Simulation summary

Crystal  Symmetry  System  Functional  Volume strain εV [%]
rhombohedral Br6 Pb2 Sn1  R-3m  at p = 3 GPa  r²SCAN+rVV10  -11.03
tetragonal Cl6 I1 P1  P-421m  at p = 2 GPa  HSE06+D3  -15.78
V2Co3  I4/mmm  at 16 GPa  r²SCAN  -6.242
tetragonal N1 Nb1 O2 Pb1  P4/mmm  at p = 3 GPa  r²SCAN  -1.414
trigonal Ge1 Pb2 Te3  P-3m1  at p = 2 GPa  HSE06  -3.972
tetragonal Ir2 V1 Zn1  P4/mmm  at p = 4 GPa  r²SCAN  -1.560
powellite (CaMoO4)  -  at p = 2 GPa  HSE06  -2.398
rhombohedral ordered W0.5Mo0.5O3  R3m  at p = 8 GPa  HSE06  -4.801
K2AlF6  P-3m1  at 15 GPa  r²SCAN  -19.69
trigonal As1 P1  P-3m1  at p = 4 GPa  r²SCAN+D3(BJ)  -14.27